{"compound": "diopside (calcium magnesium metasilicate)", "system": "electron carriers", "method": "HSE06 + spin-orbit coupling", "maximum S²σ/τ at room temperature [×10¹⁰ W/(m K² s)]": 2.8, "maximum S²σ/τ at 600 K [×10¹⁰ W/(m K² s)]": 7.7, "maximum S²σ/τ at 900 K [×10¹⁰ W/(m K² s)]": 14}
{"compound": "AgCd2AlS4", "space_group": "I-42m", "system": "electron carriers", "method": "r2SCAN + spin-orbit coupling", "maximum S²σ/τ at room temperature [×10¹⁰ W/(m K² s)]": 1.8, "maximum S²σ/τ at 600 K [×10¹⁰ W/(m K² s)]": 5.0, "maximum S²σ/τ at 900 K [×10¹⁰ W/(m K² s)]": 9.0}
{"compound": "Mg2ZnO3", "space_group": "Cmc2_1", "system": "electron carriers", "method": "r2SCAN + spin-orbit coupling", "maximum S²σ/τ at room temperature [×10¹⁰ W/(m K² s)]": 2.4, "maximum S²σ/τ at 600 K [×10¹⁰ W/(m K² s)]": 6.7, "maximum S²σ/τ at 900 K [×10¹⁰ W/(m K² s)]": 12}
{"compound": "monoclinic yttrium oxyhydroxide", "system": "hole carriers", "method": "HSE06 + spin-orbit coupling", "maximum S²σ/τ at room temperature [×10¹⁰ W/(m K² s)]": 9.0, "maximum S²σ/τ at 600 K [×10¹⁰ W/(m K² s)]": 20, "maximum S²σ/τ at 900 K [×10¹⁰ W/(m K² s)]": 37}
{"compound": "As2SeS2", "space_group": "P2_1/c", "system": "hole carriers", "method": "r2SCAN + spin-orbit coupling", "remark": "The undoped crystal's own electrons and holes change the coefficient by 10 μV/K or more up to 10¹⁸ per cm³ at 900 K, and the second set's often at heavier doping and lower temperature too. Those values hang on the gap, and on giving electrons and holes the same relaxation time. r2SCAN usually makes a gap too narrow. HSE06 gives these bands a gap of 1.80 eV", "maximum S²σ/τ at room temperature [×10¹⁰ W/(m K² s)]": 11, "maximum S²σ/τ at 600 K [×10¹⁰ W/(m K² s)]": 22, "maximum S²σ/τ at 900 K [×10¹⁰ W/(m K² s)]": 30}
{"compound": "InAsSe3", "space_group": "C2/m", "system": "holes", "method": "HSE06 + spin-orbit coupling", "maximum S²σ/τ at room temperature [×10¹⁰ W/(m K² s)]": 18, "maximum S²σ/τ at 600 K [×10¹⁰ W/(m K² s)]": 27, "maximum S²σ/τ at 900 K [×10¹⁰ W/(m K² s)]": 35}
{"compound": "Zn2OSe", "space_group": "I-42d", "system": "hole carriers", "method": "r2SCAN + spin-orbit coupling", "remark": "The undoped crystal's own electrons and holes change the coefficient by 10 μV/K or more up to 10¹⁸ per cm³ at 900 K, and the second set's often at heavier doping and lower temperature too. Those values hang on the gap, and on giving electrons and holes the same relaxation time. r2SCAN usually makes a gap too narrow. HSE06 gives these bands a gap of 1.80 eV", "maximum S²σ/τ at room temperature [×10¹⁰ W/(m K² s)]": 13, "maximum S²σ/τ at 600 K [×10¹⁰ W/(m K² s)]": 31, "maximum S²σ/τ at 900 K [×10¹⁰ W/(m K² s)]": 45}
{"compound": "ThGa2", "space_group": "I4_1/amd", "system": "hole carriers", "method": "HSE06 + spin-orbit coupling", "maximum S²σ/τ at room temperature for abs(S) ≥ 100 μV/K [×10¹⁰ W/(m K² s)]": 40, "maximum S²σ/τ at 900 K for abs(S) ≥ 100 μV/K [×10¹⁰ W/(m K² s)]": 100}
{"compound": "TeSe5", "space_group": "C2", "system": "electron carriers", "method": "r2SCAN + spin-orbit coupling", "remark": "The undoped crystal's own electrons and holes change the coefficient by 10 μV/K or more up to 10¹⁸ per cm³ at 900 K, and the second set's often at heavier doping and lower temperature too. Those values hang on the gap, and on giving electrons and holes the same relaxation time. r2SCAN usually makes a gap too narrow. HSE06 gives these bands a gap of 1.30 eV", "maximum S²σ/τ at room temperature [×10¹⁰ W/(m K² s)]": 8.6, "maximum S²σ/τ at 600 K [×10¹⁰ W/(m K² s)]": 30, "maximum S²σ/τ at 900 K [×10¹⁰ W/(m K² s)]": 53}
{"compound": "lanthanum zirconate", "space_group": "Cmc2_1", "system": "hole carriers", "method": "r2SCAN + spin-orbit coupling", "remark": "The holes are so heavy that they may hop rather than move in bands, which the calculation assumes", "maximum S²σ/τ at room temperature [×10¹⁰ W/(m K² s)]": 8.3, "maximum S²σ/τ at 600 K [×10¹⁰ W/(m K² s)]": 11, "maximum S²σ/τ at 900 K [×10¹⁰ W/(m K² s)]": 13}
{"compound": "LaTa7O19", "space_group": "P-6c2", "system": "holes", "method": "r2SCAN + spin-orbit coupling", "remark": "The holes are so heavy that they may hop rather than move in bands, which the calculation assumes", "maximum S²σ/τ at room temperature [×10¹⁰ W/(m K² s)]": 5.9, "maximum S²σ/τ at 600 K [×10¹⁰ W/(m K² s)]": 10, "maximum S²σ/τ at 900 K [×10¹⁰ W/(m K² s)]": 15}
{"compound": "AgCuHgGeS4", "space_group": "I-4", "system": "electron carriers", "method": "r2SCAN + spin-orbit coupling", "remark": "The undoped crystal's own electrons and holes change the coefficient by 10 μV/K or more up to 10¹⁸ per cm³ at 600 K and up to 10¹⁹ at 900 K, and the second set's often at heavier doping and lower temperature too. Those values hang on the gap, and on giving electrons and holes the same relaxation time. r2SCAN usually makes a gap too narrow. HSE06 gives these bands a gap of 1.03 eV", "maximum S²σ/τ at 600 K for abs(S) ≥ 100 μV/K [×10¹⁰ W/(m K² s)]": 3.1, "maximum S²σ/τ at 900 K for abs(S) ≥ 100 μV/K [×10¹⁰ W/(m K² s)]": 8.7}
{"compound": "SrCa4Te5", "space_group": "I4/mmm", "system": "hole carriers", "method": "HSE06 + spin-orbit coupling", "maximum S²σ/τ at room temperature [×10¹⁰ W/(m K² s)]": 4.9, "maximum S²σ/τ at 600 K [×10¹⁰ W/(m K² s)]": 12, "maximum S²σ/τ at 900 K [×10¹⁰ W/(m K² s)]": 20}
{"compound": "selenium disulfide", "space_group": "C2", "system": "hole carriers", "method": "HSE06 + spin-orbit coupling", "maximum S²σ/τ at room temperature [×10¹⁰ W/(m K² s)]": 11, "maximum S²σ/τ at 600 K [×10¹⁰ W/(m K² s)]": 30, "maximum S²σ/τ at 900 K [×10¹⁰ W/(m K² s)]": 50}
{"compound": "D024 HfPd3", "space_group": "P63/mmc", "system": "holes", "method": "r2SCAN + spin-orbit coupling", "remark": "The undoped crystal's own electrons and holes change the coefficient by 10 μV/K or more up to 10²¹ per cm³ at 300 K, up to 10²¹ at 600 K and up to 10²¹ at 900 K, and the second set's often at heavier doping and lower temperature too. Those values hang on the overlap, and on giving electrons and holes the same relaxation time. HSE06 gives these bands no gap", "maximum S²σ/τ at room temperature [×10¹⁰ W/(m K² s)]": 0.065, "maximum S²σ/τ at 600 K [×10¹⁰ W/(m K² s)]": 0.36, "maximum S²σ/τ at 900 K [×10¹⁰ W/(m K² s)]": 1.3}
{"compound": "C4H14F5InN2", "space_group": "Ibam", "system": "electron carriers", "method": "HSE06 + spin-orbit coupling", "maximum S²σ/τ at room temperature [×10¹⁰ W/(m K² s)]": 6.4, "maximum S²σ/τ at 600 K [×10¹⁰ W/(m K² s)]": 16, "maximum S²σ/τ at 900 K [×10¹⁰ W/(m K² s)]": 24}
{"compound": "CuAlTe2", "space_group": "Pm", "system": "holes", "method": "r2SCAN + spin-orbit coupling", "remark": "The undoped crystal's own electrons and holes change the coefficient by 10 μV/K or more up to 10¹⁸ per cm³ at 900 K, and the second set's often at heavier doping and lower temperature too. Those values hang on the gap, and on giving electrons and holes the same relaxation time. r2SCAN usually makes a gap too narrow. HSE06 gives these bands a gap of 1.30 eV", "maximum S²σ/τ at room temperature [×10¹⁰ W/(m K² s)]": 7.2, "maximum S²σ/τ at 600 K [×10¹⁰ W/(m K² s)]": 26, "maximum S²σ/τ at 900 K [×10¹⁰ W/(m K² s)]": 51}
{"compound": "calcium pyroniobate", "space_group": "Cmc2_1", "system": "electron carriers", "method": "r2SCAN + spin-orbit coupling", "maximum S²σ/τ at room temperature [×10¹⁰ W/(m K² s)]": 11, "maximum S²σ/τ at 600 K [×10¹⁰ W/(m K² s)]": 23, "maximum S²σ/τ at 900 K [×10¹⁰ W/(m K² s)]": 30}
{"compound": "Ag2GeTeS2", "space_group": "Imm2", "system": "electrons", "method": "HSE06 + spin-orbit coupling", "maximum S²σ/τ at room temperature [×10¹⁰ W/(m K² s)]": 12, "maximum S²σ/τ at 600 K [×10¹⁰ W/(m K² s)]": 32, "maximum S²σ/τ at 900 K [×10¹⁰ W/(m K² s)]": 50}
{"compound": "Zr2RuPtSb2", "space_group": "I-42d", "system": "electron carriers", "method": "r2SCAN + spin-orbit coupling", "remark": "The undoped crystal's own electrons and holes change the coefficient by 10 μV/K or more up to 10¹⁸ per cm³ at 900 K, and the second set's often at heavier doping and lower temperature too. Those values hang on the gap, and on giving electrons and holes the same relaxation time. HSE06 gives these bands a gap of 1.59 eV", "maximum S²σ/τ at room temperature for abs(S) ≥ 100 μV/K [×10¹⁰ W/(m K² s)]": 9.0}
{"compound": "K2Pb2Ge2O7", "space_group": "P-3", "system": "electron carriers", "method": "r2SCAN + spin-orbit coupling", "maximum S²σ/τ at 600 K for abs(S) ≥ 100 μV/K [×10¹⁰ W/(m K² s)]": 21}
{"compound": "Ba3CaO4", "space_group": "Amm2", "system": "electrons", "method": "r2SCAN + spin-orbit coupling", "maximum S²σ/τ at room temperature [×10¹⁰ W/(m K² s)]": 7.9, "maximum S²σ/τ at 600 K [×10¹⁰ W/(m K² s)]": 27, "maximum S²σ/τ at 900 K [×10¹⁰ W/(m K² s)]": 52}
{"compound": "elpasolite Cs2NaYF6", "space_group": "Fm-3m", "system": "holes", "method": "HSE06 + spin-orbit coupling", "remark": "The holes are so heavy that they may hop rather than move in bands, which the calculation assumes", "maximum S²σ/τ at room temperature [×10¹⁰ W/(m K² s)]": 14, "maximum S²σ/τ at 600 K [×10¹⁰ W/(m K² s)]": 18, "maximum S²σ/τ at 900 K [×10¹⁰ W/(m K² s)]": 18}
{"compound": "BaTe", "space_group": "Pm-3m", "system": "holes", "method": "r2SCAN + spin-orbit coupling", "remark": "The undoped crystal's own electrons and holes change the coefficient by 10 μV/K or more up to 10¹⁸ per cm³ at 900 K, and the second set's often at heavier doping and lower temperature too. Those values hang on the gap, and on giving electrons and holes the same relaxation time. r2SCAN usually makes a gap too narrow. HSE06 gives these bands a gap of 1.42 eV", "maximum S²σ/τ at room temperature [×10¹⁰ W/(m K² s)]": 15, "maximum S²σ/τ at 600 K [×10¹⁰ W/(m K² s)]": 46, "maximum S²σ/τ at 900 K [×10¹⁰ W/(m K² s)]": 87}
{"compound": "tetragonal TmAgTe2", "system": "hole carriers", "method": "hybrid DFT (HSE06)", "maximum S²σ/τ at room temperature for abs(S) ≥ 100 μV/K [×10¹⁰ W/(m K² s)]": 2.5, "maximum S²σ/τ at 600 K for abs(S) ≥ 100 μV/K [×10¹⁰ W/(m K² s)]": 19}
{"compound": "Ba2HfSe2S2", "space_group": "I4/mmm", "system": "hole carriers", "method": "r2SCAN + spin-orbit coupling", "remark": "The undoped crystal's own electrons and holes change the coefficient by 10 μV/K or more up to 10¹⁹ per cm³ at 900 K, and the second set's often at heavier doping and lower temperature too. Those values hang on the gap, and on giving electrons and holes the same relaxation time. r2SCAN usually makes a gap too narrow. HSE06 gives these bands a gap of 1.27 eV", "maximum S²σ/τ at room temperature [×10¹⁰ W/(m K² s)]": 15, "maximum S²σ/τ at 600 K [×10¹⁰ W/(m K² s)]": 32, "maximum S²σ/τ at 900 K [×10¹⁰ W/(m K² s)]": 42}
{"compound": "orthorhombic lithium thioindate", "system": "hole carriers", "method": "r2SCAN + spin-orbit coupling", "maximum S²σ/τ at room temperature [×10¹⁰ W/(m K² s)]": 12, "maximum S²σ/τ at 600 K [×10¹⁰ W/(m K² s)]": 29, "maximum S²σ/τ at 900 K [×10¹⁰ W/(m K² s)]": 39}
{"compound": "RbH2PO2", "space_group": "Pnma", "system": "holes", "method": "HSE06 + spin-orbit coupling", "remark": "The holes are so heavy that they may hop rather than move in bands, which the calculation assumes", "maximum S²σ/τ at room temperature [×10¹⁰ W/(m K² s)]": 14, "maximum S²σ/τ at 600 K [×10¹⁰ W/(m K² s)]": 15, "maximum S²σ/τ at 900 K [×10¹⁰ W/(m K² s)]": 14}
{"compound": "ZnScRhO4", "space_group": "Imma", "system": "hole carriers", "method": "HSE06 + spin-orbit coupling", "maximum S²σ/τ at room temperature for abs(S) ≥ 100 μV/K [×10¹⁰ W/(m K² s)]": 8.6}
{"compound": "RbAsF6", "space_group": "R-3", "system": "electrons", "method": "r2SCAN + spin-orbit coupling", "maximum S²σ/τ at room temperature [×10¹⁰ W/(m K² s)]": 3.8, "maximum S²σ/τ at 600 K [×10¹⁰ W/(m K² s)]": 9.8, "maximum S²σ/τ at 900 K [×10¹⁰ W/(m K² s)]": 16}
{"compound": "zincblende GeSi", "system": "hole carriers", "method": "HSE06 + spin-orbit coupling", "maximum S²σ/τ at room temperature [×10¹⁰ W/(m K² s)]": 9.4, "maximum S²σ/τ at 600 K [×10¹⁰ W/(m K² s)]": 33, "maximum S²σ/τ at 900 K [×10¹⁰ W/(m K² s)]": 64}
{"compound": "HgGa2Se2", "space_group": "R-3m", "system": "hole carriers", "method": "r2SCAN + spin-orbit coupling", "maximum S²σ/τ at 900 K for abs(S) ≥ 100 μV/K [×10¹⁰ W/(m K² s)]": 41}